Calculated properties

We ran r2SCAN+rVV10 on K2NiF4-type Sr2CrO4 and found that its largest atomic moment is 1.58 μB, its magnetisation is 0.00 T, its size of the spin polarisation at Fermi level is 0.0 % and its lead of parallel spins over the best other order is -16 meV per magnetic atom.

When CsRhAuAs in P4/nmm is calculated with linear response in PBEsol, the electron-phonon coupling λ is 0.22.

We ran r2SCAN+rVV10 on RbZn4Sb4 in Cmmm and found that its energy of formation is -0.14 eV per atom.

When V3W2Os3 in P-4m2 is calculated with r2SCAN, the net moment is 0.00 μB per atom.